ZrPbF6 [P2/c] by r²SCAN+rVV10 (remark: without LO-TO splitting) -> top optical phonon 554 cm⁻¹
AcCs3F6 [R-3] by r²SCAN -> computed band gap 6.2 eV